Formula  Symmetry  Case  Method  Remark  Result
Ga2Co3Mg  P4/mmm, #123  -  r2SCAN  -  shear modulus of elasticity 85.5 GPa; modulus of elasticity 203 GPa; Poisson's ratio ν 0.19; D_calc 7.55 g/cm³; hydrostatic bulk modulus 109 GPa; elastic anisotropy (universal index) 0.48
Rb2Cu2Si8O19  P21/m  -  r2SCAN  -  Pugh's ratio B/G 1.23; longitudinal elastic wave velocity (vl) 4.95 km s⁻¹; sound velocity vT (shear mode) 3.09 km s⁻¹; average speed of sound 3.41 km s⁻¹; Debye temperature 409 K; minimal lattice thermal conductivity (k_min) 1.0 W m⁻¹ K⁻¹
PtCa4  Pm-3m, #221  -  r2SCAN  -  density of states at the Fermi level with spin-orbit coupling 0.63 per eV per atom; E_coh (SOC) 3.14 eV per atom
Ti3As  I-4, #82  -  r2SCAN  metallic, and in good metals electrons carry most of the heat  Pugh's ratio B/G 1.77; longitudinal elastic wave velocity (vl) 6.66 km s⁻¹; sound velocity vT (shear mode) 3.78 km s⁻¹; average speed of sound 4.20 km s⁻¹; Debye temperature 493 K; minimal lattice thermal conductivity (k_min) 1.2 W m⁻¹ K⁻¹
BiSrBaF2  I4mm, #107  -  r²SCAN+rVV10  -  absorptive part of the interband relative permittivity at 0.5 eV 0.04; absorptive part of the interband relative permittivity at 0.75 eV 0.01; absorptive part of the interband relative permittivity at 1 eV 0.01; absorptive part of the interband relative permittivity at 1.25 eV 0.10; absorptive part of the interband relative permittivity at 1.5 eV 0.14; absorptive part of the interband relative permittivity at 2 eV 0.18
Al7FeBi4O18  P2, #3  -  r²SCAN+U  -  shear modulus of elasticity 73.8 GPa; modulus of elasticity 183 GPa; Poisson's ratio ν 0.24; D_calc 6.22 g/cm³; hydrostatic bulk modulus 116 GPa; elastic anisotropy (universal index) 0.32
GaBiO3  Pcca, #54  uniaxial strain ∥ [001]: +2.4%, transverse dimensions constant  HSE06  -  calculated direct band gap 3.193 eV
ordered TiS0.5Se1.5  Pm, #6  ε_[100] = -1.5%, uniaxial  PBEsol  -  DOS within ~0.2 eV of EF 0.287 states/eV per atom
SnRh6Nb  P4/mmm, #123  -  r2SCAN  -  absorptive part of the interband relative permittivity at 0.5 eV 60; absorptive part of the interband relative permittivity at 0.75 eV 49; absorptive part of the interband relative permittivity at 1 eV 55; absorptive part of the interband relative permittivity at 1.25 eV 50; absorptive part of the interband relative permittivity at 1.5 eV 46; absorptive part of the interband relative permittivity at 2 eV 39
Ta3AgSi  P4/nmm  -  r2SCAN  -  heat of formation -0.14 eV per atom
CoMoWTi  Imm2, #44  ε_[010] = +0.5%, uniaxial  EAM (force field)  -  energy relative to the unstrained structure 0.272 meV per atom; uniaxial stress σ (positive in tension) 1.153 GPa
amorphous Zn75Si17Sn8 oxide  -  -  r²SCAN+rVV10  a learned potential made the glass; this method failed its lab check; its conductivities tend to be low  thermal conductivity at 300 K from Allen-Feldman theory 0.707 W m⁻¹ K⁻¹; 300 K thermal diffusivity 0.280 mm²/s
RhFe3As8  P2/m, #10  -  r2SCAN  -  Bader volume averaged over Fe sites 10.9 Å^3; Bader volume averaged over Rh sites 15.5 Å^3; Bader volume averaged over As sites 17.7 Å^3
4H-SiC with an amorphous Nb0.6Zr0.4O1.67N0.42 overlayer  -  -  r²SCAN with hybrid band edges  a learned potential made the glass; this method failed a lab check: barrier for electrons  conduction band offset (Nb0.6Zr0.4O1.67N0.42 relative to 4H-SiC) -0.638 eV
BeCdSi2P4  I-4  Al on Si's site, site 2b at 0 0 0.5  r²SCAN with HSE06 band edges  -  unpaired electron number in the q = 0 state 1; unpaired electron number in the q = -1 state 0.00
CeNa2Rb2Se4  C2/m, #12  -  r²SCAN+rVV10 shifted to the HSE06 gap  -  refractive index (589 nm, 4° from c) 2.51; principal refractive index at 589 nm (axis close to the bc-plane normal) 2.92; n (E ∥ b, λ = 589 nm) 3.26